Computed values

1. ordered SrZn<sub>2</sub>In<sub>1.5</sub>Al<sub>0.5</sub> (P-4m2): r2SCAN bare Drude plasma energy 5.74 eV, minimum Drude plasma frequency over polarization directions 5.54 eV, lowest plasmon excitation energy 11.39 eV, plasmonic FOM (−Re ε/Im ε) at 633 nm 0.15, opaque-surface solar absorptance α<sub>sol</sub> 37 %, daylight transmission at 10 nm thickness 24 %